DFT results

crystal & symmetry & method & remark & Pugh's ductility index (B/G) & longitudinal sound velocity [km s⁻¹] & sound velocity v_T (shear mode) [km s⁻¹] & mean acoustic wave velocity [km s⁻¹] & Debye temperature [K] & κ_min [W/(m K)] \\
\hline
CuCo2F9 & C2 & r²SCAN+U & - & 2.17 & 6.82 & 3.64 & 4.07 & 509 & 1.4 \\
Cu2ScLaGe2 & P-3m1 & r2SCAN & metallic, and in good metals electrons carry most of the heat & 1.60 & 5.15 & 3.01 & 3.33 & 372 & 0.87 \\
Ga4Te3 & Pnnm & r²SCAN+rVV10 & - & 1.36 & 3.41 & 2.08 & 2.29 & 229 & 0.47 \\
Nb3C2 & Fddd & r2SCAN & metallic, and in good metals electrons carry most of the heat & 1.97 & 7.19 & 3.96 & 4.41 & 556 & 1.5 \\